crystal & symmetry & functional & result \\
\hline
LaAgSeS & No. 166 & r2SCAN + spin-orbit coupling & valence-band spin splitting Δ$_v$ 0.00 meV; valence-band spin-splitting strength α$_v$ 0.00 eV Å; CB spin splitting 0.00 meV; spin-splitting parameter α of the conduction band 0.00 eV Å \\
Ca$_8$PtSn$_2$ & No. 12 & r²SCAN & absorption cross section per unit volume of a small sphere in water from 400 to 700 nm 23 μm²/μm³; absorption cross section per unit volume of a small sphere in water from 700 to 1350 nm 6.9 μm²/μm³ \\